Simulation summary

Crystal & Symmetry & Functional & Result \\
\hline
orthorhombic ytterbium(II) iodide (YbI2) & Pnnm & SOGGA11-X & unit-cell volume (Z = 2) 249.4 Å³ \\
orthorhombic ZnRu3 & Pmma & LDA & conventional cell volume (Z = 2) 104.0 Å³; volume per atom 13.00 Å³ \\
rhombohedral InAlGa2O6 & R3 & PBEsol & unit cell volume (hexagonal axes) 301.2 Å³; number of formula units Z 3 \\
hexagonal Pd2ThH2 & P6/mmm & MACE-MPA-0 (machine-learned potential) & volume of the conventional unit cell (5 atoms) 68.02 Å³; volume per atom 13.60 Å³ \\
cubic perovskite MoPbO3 & Pm-3m & r²SCAN & unit cell volume 63.93 Å³; number of atoms in the cell 5 \\
trigonal Pb2SeTe & P-3m1 & r²SCAN & volume of the conventional unit cell 634.6 Å³; number of atoms in the cell 16 \\
Zn2Ge2PAs3 & C2 & MACE-MPA-0+D3(BJ) (machine-learned potential) & unit cell volume 349.2 Å³; number of formula units Z 2 \\
Zn2STe & P3m1 & PET-OMAD-S (machine-learned potential) & volume of the unit cell 93.99 Å³; number of atoms in the cell 4 \\
tetragonal Co4LaBaP4 & P4/mmm & r²SCAN & unit cell volume 169.4 Å³; number of formula units Z 1 \\
tetragonal SnGaAlMgAs4 & I-4 & PET-MAD-S 1.6 (machine-learned potential) & unit cell volume (Z = 2) 403.5 Å³ \\
monoclinic silver indium tungstate (AgInW2O8) & P2 & PBE+U & volume of the unit cell (12 atoms) 156.2 Å³; volume per atom 13.02 Å³ \\
cubic magnesium antimonide (Mg3Sb2) & Pn-3m & PBE+D3 & unit cell volume 286.9 Å³; number of formula units Z 2 \\
tetragonal Zn2SSe & P-4m2 & PBE & unit cell volume 87.37 Å³; number of formula units Z 1; volume per atom 21.84 Å³ \\
orthorhombic Nb4Ti2ZrHfGe4 & Amm2 & PBEsol & volume of the conventional unit cell 415.5 Å³; number of formula units Z 2; volume per atom 17.31 Å³ \\
trigonal TaHfC & P3m1 & r²SCAN & conventional cell volume (3 atoms) 44.67 Å³ \\
3C-silver & - & SevenNet-l3i5 (machine-learned potential) & unit cell volume (4 atoms) 72.27 Å³; volume per atom 18.07 Å³ \\
tetragonal ZnCuKTe2 & I-4m2 & PBE & unit cell volume (Z = 2) 280.1 Å³ \\
orthorhombic SnSeS & Imma & PBE & cell volume V 630.7 Å³; number of formula units Z 8 \\
monoclinic GaAlB2O6 & Cc & r²SCAN & unit cell volume 433.2 Å³; number of atoms in the cell 40 \\
trigonal MoMn2S4Se2 & P3m1 & rev-vdW-DF2 & unit cell volume 161.7 Å³; number of formula units Z 1 \\
tetragonal U2NBiTe2 & P-4m2 & rVV10 & unit cell volume 157.9 Å³; number of atoms in the cell 6 \\
trigonal AgTmTe2 & P3m1 & r2SCAN+rVV10 & unit cell volume (Z = 1) 122.3 Å³; volume per atom 30.58 Å³ \\
trigonal AlGaSb2 & P3m1 & PBE+D3(BJ) & unit cell volume 115.6 Å³; number of formula units Z 1 \\
triclinic MnBa2RbCl8 & P-1 & r2SCAN+U+rVV10 & volume of the conventional unit cell (12 atoms) 352.1 Å³ \\